compound, space group, theory, remark, result
ordered Sn0.125Ge0.75Si0.125, "P3m1, no. 156", HSE06, -, unit-cell volume (8 atoms) 191.6 Å³
VCoO3, "P-1, no. 2", r²SCAN+U, -, unit cell volume (10 atoms) 100.6 Å³
SnNaS2, "Imma, no. 74", SevenNet-l3i5 (machine-learned potential), -, volume of the conventional unit cell (32 atoms) 717.3 Å³
CaIn2SnBi2, Pmc21, r2SCAN, -, unit cell volume (Z = 2) 369.4 Å³
GaNaS2, "Pna2_1, no. 33", r2SCAN, -, unit cell volume 369.3 Å³; number of atoms in the cell 16; volume per atom 23.08 Å³
AlGa2As3, "Cmc2_1, no. 36", r2SCAN, -, unit cell volume (24 atoms) 547.1 Å³
Zn4Pb3Te7, "Cm, no. 8", HSE06, -, conventional cell volume (28 atoms) 998.0 Å³; volume per atom 35.64 Å³
L12 Cu3Au, Pm-3m, EAM (force field), -, volume of the conventional unit cell 52.74 Å³; number of formula units Z 1
Co4MnTe6, "R-3, no. 148", r2SCAN, not the ground state; doubtful, unit-cell volume (hexagonal axes) 680.6 Å³; number of atoms in the cell 33
TiMoAl4, Amm2, r2SCAN, -, conventional cell volume (Z = 2) 183.3 Å³; volume per atom 15.28 Å³
ZnBeSi2As4, "I-4, no. 82", HSE06, -, cell volume (Z = 2) 322.9 Å³
MgRbK3P2, "R3m, no. 160", PET-MAD-S 1.6 (machine-learned potential), -, "conventional cell volume (hexagonal axes, 21 atoms) 793.7 Å³; volume per atom 37.80 Å³"
ordered Ba0.5Sr0.5ZrO3, "Cmcm, no. 63", MACE-MPA-0 (machine-learned potential), -, unit cell volume (40 atoms) 596.9 Å³
Ir3TeSe5, "Cm, no. 8", PBE, -, conventional cell volume (Z = 2) 375.4 Å³
Ba2BiTaO6, P4/mmm, PBEsol, -, cell volume V (10 atoms) 156.3 Å³
CoIrGe2, Pmn21, optB88-vdW, -, cell volume 121.5 Å³; number of formula units Z 2; volume per atom 15.19 Å³